Calculated properties

DFT (r2SCAN) gives Ca2VO3(AsO4) in Cm, No. 8 an average Bader volume per Ca atom of 12.5 Å^3, an average Bader volume per V atom of 7.4 Å^3, an average Bader volume per As atom of 7.5 Å^3 and an average Bader volume per O atom of 17.2 Å^3.